Calculated properties

HgCd2Te2Se [Cmc21], (310) surface
functional: r2SCAN+rVV10
surface energy: 0.3 J/m²